{"compound": "CuRh2Zn", "space_group": "I-4m2", "method": "SevenNet-0 (machine-learned potential)", "cell volume [Å³]": 108.8, "number of formula units Z": 2, "volume per atom [Å³]": 13.60}
{"compound": "Ti2WIn", "space_group": "Fm-3m", "method": "r²SCAN", "cell volume (16 atoms) [Å³]": 273.6, "volume per atom [Å³]": 17.10}
{"compound": "In3Ba2SrAsSb2", "space_group": "Amm2", "method": "r²SCAN", "remark": "doubtful", "cell volume (18 atoms) [Å³]": 607.1}
{"compound": "MgIr4", "space_group": "I4/m", "method": "r2SCAN+rVV10", "cell volume [Å³]": 142.8, "number of atoms in the cell": 10, "volume per atom [Å³]": 14.28}